Simulation summary

CaCd₅ (P6/mmm) | MS-B86bl | E_f -0.20 eV atom⁻¹